Calculated properties

* VF4 (P21/c), at 300 K: r2SCAN+U+rVV10 intragranular κ_lat along the a axis (grain size 100 nm) 1.5 W m-1 K-1, single-grain lattice thermal conductivity κl (b axis, 100 nm grain) 2.6 W m-1 K-1, c-axis κph within one 100 nm crystallite 3.6 W m-1 K-1
* Sr3CoN3 (P63/m, No. 176), at 300 K: r²SCAN intragranular κ_lat along the a axis (grain size 100 nm) 2.6 W m-1 K-1, single-grain lattice thermal conductivity κl (b axis, 100 nm grain) 2.6 W m-1 K-1, c-axis κph within one 100 nm crystallite 4.7 W m-1 K-1